Within r²SCAN, CrIrPtV (Pmmm, #47) is found to have an elastic constant (C11) of 395 GPa, an elastic constant (C12) of 171 GPa, an elastic constant (C13) of 147 GPa, an elastic constant (C22) of 333 GPa, an elastic constant (C23) of 174 GPa and an elastic constant (C33) of 328 GPa. Within r²SCAN, Y2MgIn9 (P4/mmm) is found to have an elastic constant (C11) of 77.5 GPa, an elastic constant (C12) of 47.6 GPa, an elastic constant (C13) of 41.5 GPa, an elastic constant (C33) of 80.2 GPa, an elastic constant (C44) of 9.5 GPa and an elastic constant (C66) of 20.5 GPa.